Simulation summary

CdI2-type PtSe<sub>2</sub> by PBE+D3(BJ) => volume of the unit cell (Z = 1) 59.30 Å³